Simulation summary

Tl₂InVCl₆ (P1̄) / r2SCAN+U+rVV10 / energy above hull 99 meV/atom / density 4.73 g/cm³ / formation energy with spin-orbit coupling -1.212 eV/atom